crystal	symmetry	theory	remark	result
Ga3AlP2As2	Fmm2	DFT (r2SCAN)	-	unit cell volume 688.7 Å³; number of atoms in the cell 32
Bi2VTi4	I4/mcm	DFT (r2SCAN)	-	unit-cell volume (28 atoms) 574.3 Å³
InLaTe	P4/nmm	DFT (PBEsol)	-	cell volume 177.2 Å³; number of formula units Z 2; volume per atom 29.54 Å³
Sr3SeTe2	Immm	hybrid DFT (HSE06)	-	unit cell volume 423.2 Å³; number of formula units Z 2
Cu4NiU	F-43m	MACE-MPA-0 (machine-learned potential)	-	cell volume V 343.1 Å³; number of atoms in the cell 24
In5Ti4Sc	P4/mmm	DFT (PBEsol)	-	volume of the unit cell 189.7 Å³; number of atoms in the cell 10; volume per atom 18.97 Å³
BVGe2	R3m	DFT (PBE)	not the ground state	volume of the conventional unit cell (hexagonal axes, Z = 3) 210.6 Å³; volume per atom 17.55 Å³
SnGa2Te	I-42d	DFT (PBEsol)	-	volume of the conventional unit cell 473.4 Å³; number of atoms in the cell 16
TiAlMoNi	Cmm2	DFT (r2SCAN)	-	volume of the conventional unit cell (Z = 6) 336.7 Å³
KH2SI	Pmma	r2SCAN+rVV10	-	unit cell volume (10 atoms) 294.2 Å³
Mg4SiGe	P4/mmm	r2SCAN+D3(BJ)	-	cell volume 125.4 Å³; number of formula units Z 1
Ag3NSeO3	R3c	hybrid DFT (HSE06)	-	conventional cell volume (hexagonal axes, Z = 6) 754.1 Å³